Computed values

When hexagonal HfBe₅ (P6/mmm) is calculated with HSE06 with spin–orbit coupling, the intrinsic Seebeck coefficient along the a axis at 300 K is 10 μV/K, the intrinsic Seebeck coefficient along the a axis at 600 K is 16 μV/K, the intrinsic Seebeck coefficient along the a axis at 900 K is 18 μV/K, the intrinsic Scc(300 K) is 9 μV/K, the intrinsic Scc(600 K) is 16 μV/K and the intrinsic Scc(900 K) is 19 μV/K.
When orthorhombic Ca₃Ga₂As₄ (Pnnm) is calculated with r2SCAN with spin–orbit coupling (remark: The undoped crystal's own electrons and holes change the coefficient by 10 μV/K or more up to 10¹⁸ per cm³ at 600 K and up to 10¹⁹ at 900 K, and the second set's often at heavier doping and lower temperature too. Those values, of which some even have their sign reversed, hang on the gap, and on giving electrons and holes the same relaxation time. r2SCAN usually makes a gap too narrow. HSE06 gives these bands a gap of 0.77 eV), the undoped Seebeck coefficient at 300 K is -343 μV/K, the undoped Seebeck coefficient at 600 K is -201 μV/K and the undoped Seebeck coefficient at 900 K is -160 μV/K.
When hexagonal Ti₂InC (P6₃/mmc) is calculated with HSE06 with spin–orbit coupling, the intrinsic Seebeck coefficient along the a axis at 600 K is 13 μV/K, the intrinsic Seebeck coefficient along the a axis at 900 K is 19 μV/K and the intrinsic Scc(900 K) is -12 μV/K.
When rhombohedral Lu₂CCl₂ (R-3m) is calculated with HSE06 with spin–orbit coupling, the intrinsic Seebeck coefficient along the a axis at 900 K is -611 μV/K.
When monoclinic BiInS₃ (P2₁/m) is calculated with HSE06 with spin–orbit coupling, the intrinsic S(900 K) along the σ_max axis is -388 μV/K, the intrinsic Seebeck coefficient along the second most conductive axis at 900 K is -36 μV/K and the zero-doping Seebeck coefficient at 900 K in the third most conductive principal direction is 91 μV/K.
When Yb4As2O (I4/mmm) is calculated with r2SCAN with spin–orbit coupling (remark: The undoped crystal's own electrons and holes change the coefficient by 10 μV/K or more up to 10²¹ per cm³ at 300 K, up to 10²¹ at 600 K and up to 10²¹ at 900 K, and the second set's often at heavier doping and lower temperature too. Those values, of which some even have their sign reversed, hang on the overlap, and on giving electrons and holes the same relaxation time. r2SCAN can close a real gap; The holes are so heavy that they may hop rather than move in bands, which the calculation assumes), the undoped Seebeck coefficient at 300 K is -104 μV/K, the undoped Seebeck coefficient at 600 K is -115 μV/K and the undoped Seebeck coefficient at 900 K is -103 μV/K.
We ran HSE06 with spin–orbit coupling on orthorhombic Sr₂MgSbAs (Cmc2₁) and found that its intrinsic Seebeck coefficient along the a axis at 900 K is -304 μV/K and its intrinsic Scc(900 K) is -390 μV/K.
We ran r2SCAN with spin–orbit coupling on tetragonal RhIn₃ (P4₂/mnm) (remark: The undoped crystal's own electrons and holes change the coefficient by 10 μV/K or more up to 10²¹ per cm³ at 300 K, up to 10²¹ at 600 K and up to 10²¹ at 900 K, and the second set's often at heavier doping and lower temperature too. Those values, of which some even have their sign reversed, hang on the overlap, and on giving electrons and holes the same relaxation time. HSE06 gives these bands no gap) and found that its intrinsic Seebeck coefficient along the a axis at 300 K is -10 μV/K, its intrinsic Seebeck coefficient along the a axis at 600 K is -21 μV/K, its intrinsic Seebeck coefficient along the a axis at 900 K is -33 μV/K, its intrinsic Scc(300 K) is 9 μV/K, its intrinsic Scc(600 K) is 13 μV/K and its intrinsic Scc(900 K) is 7 μV/K.